Simulation summary

Compound, Space group, Functional, Enthalpy of formation [eV per atom]
Sc2FeAl4Ga2 intermetallic, "I4/mmm, tetragonal", revTPSS, -0.45
calcium tin telluride (Ca3SnTe4), "Cmcm, orthorhombic", r2SCAN+rVV10, -1.48
barium chromium titanium oxide (Ba2Cr2Ti4O13), "C2/m, monoclinic", r2SCAN+U, -3.15
RbLiCu2(SO4)2(OH)·H2O, "Cm, monoclinic", r2SCAN+U, -1.47